Calculated properties

Compound, Functional, Volume of the conventional unit cell (Z = 2) [Å³]
tetragonal CsAgCl2, MACE-MPA-0+D3(BJ) (machine-learned potential), 253.9